[r²SCAN+rVV10] BiCdO2I (Cc): cell volume V (Z = 4) = 427.8 Å³